Simulation summary

Li2RhGa in F-43m
functional: PET-MAD-S 1.6 (machine-learned potential)
unit-cell volume: 209.3 Å³
number of atoms in the cell: 16

CsCaP in P4/nmm
functional: r2SCAN+D4
unit-cell volume: 207.3 Å³
number of atoms in the cell: 6
volume per atom: 34.55 Å³

Cs4HfSeS3 in #218
functional: r2SCAN+rVV10
volume of the unit cell: 2802 Å³
number of atoms in the cell: 72

Ba2CoMoO6 in #123
functional: PBEsol
cell volume V (Z = 1): 129.3 Å³